Computed values

formula, space group, theory, unit cell volume [Å³], number of formula units Z, volume per atom [Å³]
MgAg4Al, Amm2, DFT-r2SCAN, 204.2, 2, 17.02